First-principles data

DFT-PBEsol run on MgCu5Sn (No. 123) finished: unit-cell volume = 102.0 Å³, number of formula units Z = 1, volume per atom = 14.57 Å³
r2SCAN+rVV10 run on CaWO4 (I41/a) finished: unit cell volume = 306.5 Å³, number of atoms in the cell = 24, volume per atom = 12.77 Å³
DFT-PBE run on Sn3SiO8 (P3m1) finished: volume of the unit cell = 309.7 Å³, number of atoms in the cell = 12
DFT-HSE06 run on Mg3Al2Se6 (No. 146) finished: conventional cell volume (hexagonal axes) = 878.2 Å³, number of formula units Z = 3